Simulation summary

We ran r2SCAN on ZrVS2 (P63/mmc) and found that its cell volume per atom is 16.8 A^3/atom.
When K2PbH2S3 (Cm) is calculated with HSE06, the calculated smallest valence-to-conduction band separation at the same k-point is 2.88 eV.
We ran r2SCAN with independent particles and HSE06's gap on LiTeF5 (C2) (gap: HSE06, wavelength: 532, thickness: 500) and found that its ion-clamped dielectric constant within the independent-particle approximation (IPA) is 2.49.
When HgNiF6 (R-3) (temperature: 300) is calculated with PET-OMat, anharmonic (SCPH) (on a structure that the potential relaxed and DFT didn't), the static frequency of the softest supercell mode at 300 K from SCPH with an MLIP is 25 cm^-1, the static ω of the softest cell-doubling phonon (T = 300 K, SCPH, ML potential) is 38 cm^-1, the anharmonicity metric σA (MLFF-based SCPH, T = 300 K) is 0.32, the SCPH phonon free energy at 300 K using a machine learning interatomic potential is 7.2 meV/atom and the dynamical stabilization temperature (SCPH, machine-learned potential) is 0.0 K.
Experimentally, Be2C (Fm-3m) has a Young's modulus of 317 GPa. We ran PBEsol on Be2C (Fm-3m) and found that its Voigt–Reuss–Hill shear modulus is 238.4 GPa, its VRH-averaged elastic modulus E is 517.0 GPa, its elastic modulus C11 is 583.1 GPa, its elastic modulus C12 is 19.38 GPa and its elastic modulus C44 is 213.1 GPa.
We ran r2SCAN on Sr2HfO4 (Cmce) and found that its magnetization M is 0.00 μ_B/atom.
We ran r2SCAN on Rb3Sb7 (P63) and found that its magnetization M is 0.00 μ_B/atom.
We ran HSE06 on BAlN2 (P3m1) and found that its calculated minimum direct band gap is 5.774 eV.
We ran HSE06 on PbSnF6 (R-3) and found that its calculated band gap Eg is 6.60 eV.
We ran r2SCAN on HoO(OH) (R3m) and found that its ΔEf is -2.81 eV/atom.
When ScCu (Pm-3m) is measured, the superconducting temperature is 0.47 K (CsCl type). We ran isotropic Eliashberg theory in PBEsol on CsCl-type ScCu and found that its Tc (isotropic Migdal–Eliashberg) is 0.4 K.
When MgNiO2 (P3m1) is calculated with PBE, the hole effective mass (harmonic mean over directions) is 1.568 m_0 and the largest local spin magnetic moment μ_spin is 1.581 μB.
We ran PBEsol on ordered Hf0.5Zr0.5N (P4/mmm) and found that its electronic DOS in a window of about ±0.4 eV centered on the Fermi energy is 0.315 states/eV per atom, its Voigt–Reuss–Hill shear modulus is 164.0 GPa, its VRH-averaged elastic modulus E is 411.6 GPa, its highest Gamma-point phonon wavenumber of the calculated cell is 521.2 cm^-1, its mixing energy relative to ZrN and HfN in the Fm-3m structure is 1.197 meV/atom and its Voigt-Reuss-Hill Poisson ratio ν_VRH is 0.255.
When NaReO(PO4) (C2/c) is calculated with r2SCAN, the volumetric mass density is 5.68 g/cm^3 and the E_coh per atom is 5.34 eV/atom.
Experiment gives Na2O (Fm-3m) a density of 2.395 g/cm³ and a cohesive energy of 879.04 kJ/mol, or 3.0369 eV per atom (atomization enthalpy from thermochemical formation enthalpies). We ran r2SCAN on Na2O (Pnma) and found that its volumetric mass density is 2.66 g/cm^3, its energy above the lowest-energy combination of other phases is 57 meV/atom and its E_coh per atom is 2.96 eV/atom.
We ran GLLB-SC on KO3Br (R3m) and found that its hole effective mass (harmonic mean over directions) is 1.210 m_0.
We ran r2SCAN, of the electrons alone, at long wavelengths on Pb3IF5 (P4/nmm) and found that its optical birefringence is 0.209 and its refractive index (RI) is 2.038.
When TlInBi (P63/mmc) is calculated with r2SCAN, the cell volume per atom is 30.1 A^3/atom.
We ran MS2 on Cs2CaSnBr6 (P4/mmm) (under an applied pressure of 2 GPa) and found that its calculated minimum direct band gap is 1.079 eV.
When NiCuZn (P3112) is calculated with r2SCAN, the volumetric mass density is 8.97 g/cm^3, the E_coh per atom is 3.45 eV/atom and the density of states at the Fermi level is 0.374 per eV per atom.
We ran PET-MAD-S 1.6 (machine-learned potential) on TiNbC (P3m1) and found that its min. optical phonon freq. at Γ (imag. as negative) is 195.6 cm^-1.
We ran PBEsol on rock-salt SrSe (Fm-3m) (uniaxial [001] strain of +1.5%) (remark: doubtful) and found that its conduction-band effective mass is 0.38 m_0.
Experimentally, Li2TiO3 (C2/c) has a density of 3.46 g/cm³. We ran HSE06 on monoclinic Li2TiO3 and found that its calculated smallest valence-to-conduction band separation at the same k-point is 5.05 eV, its volumetric mass density is 3.47 g/cm^3 and its energy above the lowest-energy combination of other phases is -49 meV/atom.
When ZnS (F-43m) is measured, the thermal conductivity is 0.27 W/(cm K) (cubic, 300 K). When cubic ZnS is calculated with PET-OMat-S (machine-learned potential), the average lattice thermal conductivity at 300 K is 33.93 W/m·K and the average κL at 300 K (isotopically pure) is 37.89 W/m·K.